Sr3HfTiO7 [I4mm] / r²SCAN / cell volume V (24 atoms): 332.2 Å³
BaZrCo2 [P4/mmm] / MACE-MPA-0 (machine-learned potential) / unit cell volume: 85.11 Å³ / number of atoms in the cell: 4
Ce3Al [P63/mmc] / RPBE / unit cell volume (8 atoms): 215.8 Å³ / volume per atom: 26.98 Å³
MgNi3P2 [Pmmn] / r²SCAN / unit cell volume: 449.6 Å³ / number of formula units Z: 6
Zr4TeSSe6 [Pm] / rev-vdW-DF2 / unit cell volume: 313.0 Å³ / number of formula units Z: 1
Ta [Im-3m] / HSE06 / cell volume: 36.24 Å³ / number of atoms in the cell: 2
Co3NiSi8 [Pm-3m] / r²SCAN / cell volume (Z = 1): 150.9 Å³
A15 W3Si [Pm-3n] / r²SCAN / volume of the unit cell (8 atoms): 118.6 Å³